First-principles data

r2SCAN+rVV10 run on In₃PO₄ [P6₃, no. 173] finished: net magnetization = 0.00 μ_B/atom